At the r²SCAN level, rhombohedral BaBr3K [R-3] shows a net magnetic moment of 0.00 μB/atom.

At the r²SCAN level, monoclinic Rb2Be(SO4)2·2H2O [P2_1/c] shows a field gradient Vzz (Be) of -0.084 ×10²¹ V/m², a field gradient's asymmetry (Be) of 0.17, a quadrupole coupling size (Be) of 0.107 MHz and a highest NQR line (Be) of 0.054 MHz.

According to r²SCAN+rVV10, monoclinic C10H9ClN2O4 [P2_1] has a distance to the next valence band of 0.00 eV.

According to r²SCAN+rVV10, tetragonal F2NbTe [P4/mmm] (remark: the magnetic order is undecided) has a largest atomic moment of 0.63 μB, a magnetisation of 0.14 T, a size of the spin polarisation at Fermi level of 5 % and a lead of parallel spins over the best other order of 0.0 meV per magnetic atom.

According to r²SCAN, monoclinic Mg5NbO6 [C2/m] has a formation energy of -2.55 eV/atom.

According to HSE, the V_{Si}–Cl_{C} complex in 4H-carborundum (remark: v_Si(-4) may not be converged; v_Si can rearrange into a lower defect) has a binding energy (positive if they attract) (Fermi level at the conduction band's bottom) of 5.36 eV.

According to r²SCAN, TiVCo2Sb2 [P-4m2] has a volume of 16.5 Å³/atom.

At the r²SCAN level, triclinic AuCuGaInSe3Te [P1] shows a volume of 26.0 Å³/atom.

At the HSE level, monoclinic MgO6Te2Zn [C2/c] shows a theoretical band gap of 4.04 eV.

At the r²SCAN level, hexagonal PdSn2Zr6 [P-62m] shows a states at the Fermi level of 0.77 per eV per atom.

At the r²SCAN+rVV10 with HSE06 band edges level, interstitial H in Na3DyCl6 [P21/c] (remark: 4f levels left out) shows a transition level above valence band (+1/-1) of 3.77 eV and a transition level below conduction band (+1/-1) of 2.99 eV.

According to r²SCAN+rVV10, P63/mmc TaS2(0001) on C2/c SnNb2O6(100) has a shortest distance across of 3.17 Å and an interface dipole of 0.64 eV.

According to r²SCAN+U+rVV10 shifted to the HSE06 gap, monoclinic Cl2I2K2Mn [C2/m] has a refractive index at long wavelengths of 1.81, an electronic permittivity of 3.28, a refractive index at 589 nm of 1.85, a birefringence at long wavelengths of 0.060, a birefringence at 589 nm of 0.072 and a Abbe number of 27.

According to r²SCAN, orthorhombic Ag3PdZn4 [Pmna] has a field gradient Vzz (Pd) of -2.96 ×10²¹ V/m², a field gradient's asymmetry (Pd) of 0.67, a quadrupole coupling size (Pd) of 47.2 MHz and a highest NQR line (Pd) of 13.2 MHz.

At the r²SCAN level, tetragonal Ga4Mg5Pd [P4/mmm] shows a shear modulus of 16.4 GPa, a Young's modulus of 45.1 GPa, a Poisson ratio of 0.38, a density of 4.68 g/cm³, a hydrostatic bulk modulus of 60.1 GPa and a universal anisotropy index of 5.8.

At the HSE level, β-tungsten(VI) chloride shows a theoretical band gap of 2.40 eV.